Computed values

When the Pd-Pt-Zn compound PdPt2Zn8 (space group Immm) is calculated with r2SCAN meta-GGA, the shear modulus μ is 32.2 GPa, the elastic modulus is 89.3 GPa, the Poisson's ratio is 0.39, the theoretical density is 10.6 g/cm^3, the bulk modulus of elasticity is 129 GPa and the universal elastic anisotropy index is 2.9.

When C14H14BrFO (space group P1) is calculated with r2SCAN+rVV10, the shear modulus μ is 6.2 GPa, the elastic modulus is 16.2 GPa, the Poisson's ratio is 0.30, the theoretical density is 1.69 g/cm^3, the bulk modulus of elasticity is 12.6 GPa and the universal elastic anisotropy index is 2.2.

We ran r2SCAN+rVV10 on SnSe2 (tin diselenide) (space group Fdd2) and found that its shear modulus μ is 9 GPa and its elastic modulus is 22 GPa.

We ran r2SCAN+rVV10 on SrS2 (strontium disulfide) (space group I4/mcm) and found that its shear modulus μ is 33 GPa and its elastic modulus is 83 GPa.

We ran r2SCAN meta-GGA on the Fe-Ni-Ga compound Fe2NiGa (space group F-43m) and found that its shear modulus μ is 83.5 GPa, its elastic modulus is 217 GPa, its Poisson's ratio is 0.30, its theoretical density is 8.52 g/cm^3, its bulk modulus of elasticity is 178 GPa and its universal elastic anisotropy index is 2.1.

We ran r2SCAN meta-GGA on La3BeScS7 (space group P63) and found that its shear modulus μ is 32.4 GPa, its elastic modulus is 81.8 GPa, its Poisson's ratio is 0.26, its theoretical density is 4.16 g/cm^3, its bulk modulus of elasticity is 56.8 GPa and its universal elastic anisotropy index is 0.07.

We ran r2SCAN meta-GGA on the Sc-Ga-Al compound Sc3Ga2Al (space group P4/mmm) and found that its shear modulus μ is 38.0 GPa, its elastic modulus is 98.7 GPa, its Poisson's ratio is 0.30, its theoretical density is 4.43 g/cm^3, its bulk modulus of elasticity is 82.2 GPa and its universal elastic anisotropy index is 7.0.

When Sc7Ge2Te2 (space group Imm2) is calculated with r2SCAN meta-GGA, the shear modulus μ is 43.3 GPa, the elastic modulus is 109 GPa, the Poisson's ratio is 0.26, the theoretical density is 4.81 g/cm^3, the bulk modulus of elasticity is 77.4 GPa and the universal elastic anisotropy index is 0.36.